DFT results

r²SCAN+rVV10 gives P4/nmm TaMoN(001) on I4/mmm OsAl2(001) (remark: this method failed a lab check: work of separation) an ideal work of separation (W_sep) of 3.99 J/m2.

r²SCAN+rVV10 predicts that the AgTaF₆(001)/SnO₂(100) interface has an ideal work of separation (W_sep) of 0.494 J/m2, a shortest interfacial contact distance of 2.32 Å and an interface dipole (ID) of -0.0477 eV.

r²SCAN+rVV10 predicts that the ZrIr₃(110)/Sb₂S₃(100) interface (remark: this method failed a lab check: work of separation) has an ideal work of separation (W_sep) of 2.41 J/m2.

r²SCAN+rVV10 gives the interface between Co(0001) and LiNbO₃(11−20) (lithium niobate structure) (remark: this method failed a lab check: a work of adhesion's change between two substrates) a separation work of 1.27 J/m2, a work of adhesion (capped at twice the metal surface energy) of 1.27 J/m2 and a θc of 120 °.

r²SCAN+rVV10 predicts that the PrHg(111)/monoclinic MoTe₂(001) interface has an ideal work of separation (W_sep) of 1.26 J/m2, a shortest interfacial contact distance of 2.99 Å and a contact potential difference (CPD) of -2.06 eV.

r²SCAN+rVV10 gives the interface between V(110) and BaO-ended BaZrO₃(001) (cubic perovskite structure) (remark: this method failed a lab check: a work of adhesion's change between two substrates) a separation work of 1.31 J/m2, a work of adhesion (capped at twice the metal surface energy) of 1.31 J/m2 and a θc of 124 °.

r²SCAN+rVV10 gives the YCuO₂(11-22)/Rh₂S₃(100) interface an ideal work of separation (W_sep) of 1.68 J/m2, a shortest interfacial contact distance of 2.07 Å and an interface dipole (ID) of -0.541 eV.

r²SCAN+rVV10 gives the SrPd₂(111)/ZrIr₃(111) interface an ideal work of separation (W_sep) of 3.14 J/m2, a shortest interfacial contact distance of 2.68 Å and a contact potential difference (CPD) of -1.92 eV.

r²SCAN+rVV10 predicts that the CaS(100)/PbZrO₃(001) interface has an ideal work of separation (W_sep) of 1.65 J/m2, a shortest interfacial contact distance of 2.46 Å and an interface dipole (ID) of 0.310 eV.

r²SCAN+rVV10 predicts that I-4 ZnIn2Te4(100) on P212121 As2O5(100) has an ideal work of separation (W_sep) of 0.96 J/m2, a shortest interfacial contact distance of 1.96 Å and an interface dipole (ID) of -0.89 eV.

r²SCAN+rVV10 gives the interface between Ga(010) and Si-ended La₂SiO₅(010) (X1 oxyorthosilicate structure) (remark: this method failed a lab check: a work of adhesion's change between two substrates) a separation work of 0.81 J/m2, a work of adhesion (capped at twice the metal surface energy) of 0.81 J/m2 and a θc of 113 °.

r²SCAN+rVV10 predicts that the RbTmS₂(0001)/TiO₂(101) [I4₁/amd] interface has an ideal work of separation (W_sep) of 0.427 J/m2, a shortest interfacial contact distance of 2.82 Å and an interface dipole (ID) of -3.70 eV.

r²SCAN+rVV10 predicts that the InSb(100)/HgCdTe₂(001) [zincblende (100)] interface has an ideal work of separation (W_sep) of 0.918 J/m2, a shortest interfacial contact distance of 2.72 Å and an interface dipole (ID) of -0.201 eV.

r²SCAN+rVV10 predicts that Pnma CaTiO3(001) on Cmce BaSiN2(010) has an ideal work of separation (W_sep) of 0.56 J/m2, a shortest interfacial contact distance of 2.75 Å and an interface dipole (ID) of 1.58 eV.

r²SCAN+rVV10 predicts that I-42d AgAlSe2(101) on P-4m2 AlInAs2(100) [zincblende (110)] has an ideal work of separation (W_sep) of 0.653 J/m2, a shortest interfacial contact distance of 2.43 Å and an interface dipole (ID) of 0.0504 eV.

r²SCAN+rVV10 gives the NbC(100)/Pm(0001) interface an ideal work of separation (W_sep) of 2.67 J/m2, a shortest interfacial contact distance of 2.53 Å and a contact potential difference (CPD) of 0.36 eV.

r²SCAN+rVV10 predicts that I4/mcm BaTe2(101) on F-43m InP(110) has an ideal work of separation (W_sep) of 0.724 J/m2, a shortest interfacial contact distance of 2.56 Å and an interface dipole (ID) of -0.667 eV.

r²SCAN+rVV10 predicts that the Ag₂O(110)/Nb₂O₅(001) interface has an ideal work of separation (W_sep) of 1.18 J/m2, a shortest interfacial contact distance of 1.93 Å and an interface dipole (ID) of -1.60 eV.

r²SCAN+rVV10 predicts that Pmn21 Cu3PSe4(010) on P-3m1 HfSe2(0001) has an ideal work of separation (W_sep) of 0.28 J/m2, a shortest interfacial contact distance of 2.67 Å and an interface dipole (ID) of -0.23 eV.

r²SCAN+rVV10 gives the Ni(111)/cubic GeTe(111) interface (remark: this method failed a lab check: work of separation) an ideal work of separation (W_sep) of 1.69 J/m2.

r²SCAN+rVV10 predicts that P4/nmm BiOBr(001) on P42/mnm TiO2(110), fit 2 has an ideal work of separation (W_sep) of 0.243 J/m2, a shortest interfacial contact distance of 2.98 Å and an interface dipole (ID) of 0.0713 eV.

r²SCAN+rVV10 gives the YPt₂(110)/TiN(100) interface an ideal work of separation (W_sep) of 1.90 J/m2, a shortest interfacial contact distance of 2.18 Å and a contact potential difference (CPD) of 1.66 eV.

r²SCAN+rVV10 gives the Pd₄Se(110)/CaS(100) interface (remark: this method failed a lab check: work of separation) an ideal work of separation (W_sep) of 1.46 J/m2.

r²SCAN+rVV10 predicts that the Co₂FeAl(100)/orthorhombic CaSnO₃(010) interface, fit 2 (remark: this method failed a lab check: work of separation) has an ideal work of separation (W_sep) of 2.56 J/m2.